Q: What does DFT (r2SCAN) give for orthorhombic Ba<sub>2</sub>Si (space group Pnma)?
A: The calculated E<sub>gap</sub> is 0.15 eV.

Q: What does Meep, on r²SCAN give for tetragonal SrCdBi<sub>2</sub> (space group I4/mmm)?
A: The wire-grid polarisation extinction ratio for 248 nm light is 21.7 dB and the wire-grid polarizer transmittance at 248 nm is 50 %.

Task: estimate the DFT (r2SCAN) result for Si on C's site next to interstitial C in 4H-SiC (space group P63mc) (remark: Si_C–C_i(+4) has rearranged away from the named sites; Si_C–C_i(+4) may not be converged).
Answer: metastable (+4/+3) thermodynamic transition level above the valence band edge 1.00 eV

Task: estimate the DFT (r2SCAN) result for hexagonal Y<sub>3</sub>NiGa<sub>3</sub>Sn<sub>2</sub> (space group P-62m).
Answer: CIELAB lightness 78, a* coordinate in CIELAB color space 0.00, b* 1 and CIE 1976 a,b chroma 1

Q: What does DD-RSH-CAM give for Co on Er's site in KErO2 (space group R-3m) (remark: further charges may be stable; 4f levels left out)?
A: The (+3/+2) thermodynamic transition level above the valence band edge is 0.81 eV, the (+3/+2) thermodynamic transition level below the conduction band edge is 6.53 eV, the (+2/0) thermodynamic transition level above the valence band edge is 1.16 eV, the (+2/0) thermodynamic transition level below the conduction band edge is 6.18 eV, the (0/−1) thermodynamic transition level above the valence band edge is 2.85 eV and the (0/−1) thermodynamic transition level below the conduction band edge is 4.49 eV.

Q: What does DFT (r2SCAN) give for tetragonal HfNbMn<sub>2</sub> (space group P4/mmm)?
A: The average net Bader charge per Hf atom is 0.89 e, the average net Bader charge per Nb atom is -0.07 e and the average net Bader charge per Mn atom is -0.41 e.

Task: estimate the hybrid DFT (HSE06) result for cubic NaLuRuH<sub>6</sub> (space group F-43m).
Answer: calculated E<sub>gap</sub> 4.05 eV

Task: estimate the HSE06+SOC result for positive charge carriers (holes) in cubic SrSi<sub>2</sub>.
Answer: thermoelectric power (TEP) at 600 K with doping of 1e+18 per cubic centimetre 93 uV/K, thermoelectric power (TEP) at 600 K with doping of 1e+19 per cubic centimetre 100 uV/K, thermoelectric power (TEP) at 600 K with doping of 1e+20 per cubic centimetre 125 uV/K and thermoelectric power (TEP) at 600 K with doping of 1e+21 per cubic centimetre 52 uV/K